When PdRh (space group No. 156) is calculated with r2SCAN+SOC, the unit cell volume (Z = 2) is 57.35 Å³.